First-principles data

We ran r2SCAN meta-GGA on cubic ScZrIrCo (F4̄3m) and found that its magnetic moment is 0.26 μB/atom.
We ran r2SCAN meta-GGA on AgRuCl6 (R-3) and found that its magnetic moment is 0.00 μB/atom.
When tetragonal FeRh₂Zn (P4/mmm) is calculated with r2SCAN meta-GGA, the magnetic moment is 0.00 μB/atom.
When cubic yttrium phosphide (YP) (F4̄3m) is calculated with r2SCAN+rVV10, the magnetic moment is 0.00 μB/atom.
We ran r2SCAN+rVV10 on NaGa2UBr8 (P2/m) and found that its magnetic moment is 0.00 μB/atom.
When rhombohedral Cs₂UBr₆Cl (R3̄) is calculated with r2SCAN+U, the magnetic moment is 0.10 μB/atom.
We ran r2SCAN meta-GGA on tetragonal TlIn₃Se₄ (I422) and found that its magnetic moment is 0.00 μB/atom.
When tetragonal Ba₂Mg (P4/mmm) is calculated with r2SCAN meta-GGA, the magnetic moment is 0.01 μB/atom.
When tetragonal LaCoIrP₂ (I4̄m2) is calculated with r2SCAN meta-GGA, the magnetic moment is 0.00 μB/atom.
When monoclinic Fe₂Sb₂O₇ (C2/m) is calculated with DFT (PBEsol) (remark: not the ground state), the magnetic moment is 0.75 μB/atom.
When La2ZrO5 (Pnma) is calculated with r2SCAN meta-GGA, the magnetic moment is 0.00 μB/atom.
When rhombohedral Na₂NiIrO₆ (R3) is calculated with r2SCAN+U, the magnetic moment is 0.00 μB/atom.
We ran r2SCAN meta-GGA on a trigonal FeCoNi₂(112̄0) slab (P3̄m1) (7.4 Å film) and found that its magnetic moment is 1.60 μB/atom.
When tetragonal SmZn₂Al₂ (I4/mmm) is calculated with r2SCAN meta-GGA (remark: 4f moments left out), the magnetic moment is 0.00 μB/atom.
When a tetragonal GdZnAsO(100) slab (P4/nmm) (5.9 Å film) is calculated with r2SCAN meta-GGA, the magnetic moment is 1.75 μB/atom.
We ran SCAN on trigonal Rh₃Ni₂Cu (P3m1) and found that its magnetic moment is 0.47 μB/atom.
When tetragonal ordered Mg₀.₈Cd₀.₂Sb₂ (I4₁) is calculated with r2SCAN+rVV10, the magnetic moment is 0.00 μB/atom.
We ran HSE06 hybrid DFT on orthorhombic Li₂CoP₄O₁₂ (Pnma) (remark: the magnetic order is undecided) and found that its magnetic moment is 0.00 μB/atom.
We ran HSE06 hybrid DFT on NpSn3 (Pm-3m) and found that its magnetic moment is 0.00 μB/atom.
We ran r2SCAN meta-GGA on monoclinic CaFe₅As₃ (P2₁/m) and found that its magnetic moment is 0.40 μB/atom.
We ran r2SCAN meta-GGA on tetragonal Ni₄Au (I4/m) and found that its magnetic moment is 0.58 μB/atom.
We ran r2SCAN meta-GGA on MnAu6Ga2 (C2/c) and found that its magnetic moment is 0.50 μB/atom.
When ZnMnTeO6 (P-31c) is calculated with r2SCAN+U, the magnetic moment is 0.00 μB/atom.
When monoclinic MoPt₂S₆ (C2/m) is calculated with DFT (PBEsol), the magnetic moment is 0.20 μB/atom.